{"formula": "tetragonal BCo₂IrSc", "sg": "P4/mmm", "xc": "DFT-r2SCAN", "nearest neighbours (Co–B) [Å]": 1.96, "nearest neighbours (Ir–B) [Å]": 2.03, "nearest neighbours (Sc–Ir) [Å]": 2.78}
{"formula": "tetragonal MoNaO₈PuW", "sg": "I4̄", "xc": "r2SCAN+U", "nearest neighbours (Mo–O) [Å]": 1.78, "nearest neighbours (W–O) [Å]": 1.79, "nearest neighbours (Pu–O) [Å]": 2.44, "nearest neighbours (Na–O) [Å]": 2.48}